Simulation summary

With PBEsol, we obtain for tetragonal Ag1 Li1 Mg1 Se4 Ti1 [No. 82] a cell volume V of 395.4 Å³ and a number of formula units Z of 2. Calculations on ω-Zr [P6/mmm] with PBE yield a cell volume V of 70.39 Å³ and a number of atoms in the cell of 3.